CS2 in Cmce (at 2 GPa) was studied in DFT (LDA), where its enthalpy relative to the P42/mnm structure equals -27.96 meV/atom.